[r2SCAN+rVV10] Ca1 Sc2 Se4 (P2/m), at a temperature of 300 K: lattice thermal conductivity (kL) = 5.9 W m⁻¹ K⁻¹, isotopically pure lattice thermal conductivity = 6.1 W m⁻¹ K⁻¹, lattice thermal conductivity of a polycrystal with 100 nm grains = 4.3 W m⁻¹ K⁻¹, phononic thermal diffusivity = 3.8 mm²/s, constant-volume volumetric heat capacity ρc_v = 1.56 MJ/(m³ K), mode-heat-capacity-weighted average anharmonic linewidth as a percentage of frequency = 1.3
[r2SCAN+rVV10] Na8 O6 U1 (R3̄), at a temperature of 300 K: κ_lat (a axis) = 5.3 W m⁻¹ K⁻¹, κL,b = 5.3 W m⁻¹ K⁻¹, lattice part of the thermal conductivity along c = 2.0 W m⁻¹ K⁻¹
[r2SCAN] Cu1 La3 O6 (P2/m), at a temperature of 600 K: κ_lat (a axis) = 3.2 W m⁻¹ K⁻¹, κL,b = 3.3 W m⁻¹ K⁻¹, lattice part of the thermal conductivity along c = 2.9 W m⁻¹ K⁻¹
[r2SCAN+U] nickelaustinite (CaNi(AsO₄)(OH)), at a temperature of 600 K: κ_lat (a axis) = 2.1 W m⁻¹ K⁻¹, κL,b = 1.9 W m⁻¹ K⁻¹, lattice part of the thermal conductivity along c = 2.4 W m⁻¹ K⁻¹
[r2SCAN] Ga2SiS (I-42d), at 300 K: lattice thermal conductivity (kL) = 13 W m⁻¹ K⁻¹, isotopically pure lattice thermal conductivity = 13 W m⁻¹ K⁻¹, lattice thermal conductivity of a polycrystal with 100 nm grains = 5.5 W m⁻¹ K⁻¹, phononic thermal diffusivity = 7.6 mm²/s, constant-volume volumetric heat capacity ρc_v = 1.72 MJ/(m³ K), mode-heat-capacity-weighted average anharmonic linewidth as a percentage of frequency = 1.5